DFT results

crystal  space group  case  functional  result
ordered NbW₀.₅Mo₀.₅Se₄  P-6m2, no. 187  W_{Se}⁰ (site 3 of 4), 36-atom simulation cell  rVV10  density of states N(E) averaged over approximately E_F ± 0.4 eV 0.364 states/eV per atom
SrAs₂Se₃S  P1, no. 1  ordered, space group P1, 54% unlike pairs  DFT (r2SCAN)  cell length a 5.768 Å; cell length b 6.134 Å; unit cell dimension c 6.271 Å; ρ 4.154 g/cm^3; average nearest-neighbor distance 2.418 Å